Q: What does MACE-MPA-0 (machine-learned potential) give for tetragonal Au$_2$BRh$_4$Sc$_2$ (space group I4/mmm, no. 139)?
A: The bulk modulus K is 170 GPa.

Task: estimate the r2SCAN + spin-orbit coupling result for K3In3SnS8 (space group R-3m).
Answer: spin splitting ΔE$_{VB}$ 0.00 meV, coefficient α of the SOC-induced valence-band spin splitting 0.00 eV Å, energy separation of the spin-split conduction bands 0.00 meV and CB spin-splitting coefficient α 0.00 eV Å

Task: estimate the r2SCAN+rVV10 shifted to the HSE06 gap result for LaAgSnSe3 (space group P21/m).
Answer: refractive index extrapolated to infinite wavelength 3.13, electronic part of the relative permittivity (ε$_{el}$) 9.77, 589 nm refractive index 3.82, birefringence Δn at long wavelengths 0.209, optical birefringence at 589 nm 0.435 and direct absorption onset at α = 1 μm⁻¹ 2.05 eV

Q: What does r2SCAN+U give for the (001) surface of Rb2Ni(H2P2O7)2·2H2O (space group P-1) (ending in O over HO)?
A: The local moment on the nickel atoms nearest the surface is 1.74 μB.

Q: What does GGA-PBEsol give for tetragonal CaLaSe$_2$ (space group P4/mmm, no. 123) ((001) biaxial strain, ε = +0.75%)?
A: The density of states within about 0.2 eV of the Fermi energy is 0.351 states/eV per atom, the mean Fermi velocity ⟨v$_F$⟩ is 6.898 10⁵ m/s, the elastic strain energy is 1.398 meV/atom and the direction-averaged in-plane stress σ$_{ip}$ (positive for tension) is 1.251 GPa.

Q: What does r2SCAN+rVV10 give for Mg2HgSe3 (space group Cc)?
A: The C$_{11}$ is 76.4 GPa, the C$_{12}$ is 40.2 GPa, the C$_{13}$ is 36.0 GPa, the C$_{22}$ is 76.8 GPa, the C$_{23}$ is 35.9 GPa and the C$_{33}$ is 82.8 GPa.

Task: estimate the r2SCAN meta-GGA result for TiVMoGa (space group F-43m).
Answer: shear modulus μ 66.6 GPa, Young's modulus 176 GPa, Poisson coefficient 0.32, volumetric mass density 7.39 g cm⁻³, modulus of hydrostatic compression 162 GPa and Ranganathan–Ostoja-Starzewski anisotropy index 0.93

Task: estimate the r2SCAN meta-GGA result for CaAuGa (space group P-6m2).
Answer: C$_{11}$ 140 GPa, C$_{12}$ 67.4 GPa, C$_{13}$ 42.0 GPa, C$_{33}$ 57.7 GPa and C$_{44}$ 33.6 GPa

Q: What does r2SCAN meta-GGA give for orthorhombic NiRhSn$_4$Sr$_2$ (space group Amm2, no. 38)?
A: The mean Bader basin volume V$_{Bader}$ of Sr is 19.9 Å³, the mean Bader basin volume V$_{Bader}$ of Ni is 17.7 Å³, the mean Bader basin volume V$_{Bader}$ of Rh is 23.2 Å³ and the mean Bader basin volume V$_{Bader}$ of Sn is 28.2 Å³.

Task: estimate the r2SCAN+rVV10 result for monoclinic BiBr$_6$Y (space group C2, no. 5).
Answer: nearest-neighbour bond length d(Y–Br) 2.80 angstrom and nearest-neighbour bond length d(Bi–Br) 2.86 angstrom

Q: What does SevenNet-0 (machine-learned potential) give for tetragonal Cu$_2$O$_4$Sr (space group I4$_1$/a, no. 88) (shear strain of +1.2% between the [110] and [001] directions)?
A: The elastic strain energy is 0.213 meV/atom and the shear stress τ is 0.456 GPa.

Task: estimate the r2SCAN + spin-orbit coupling result for Fe6AlSn (space group P4/mmm).
Answer: orbital magnetic moment of tin with spins along the a axis 0.002 μB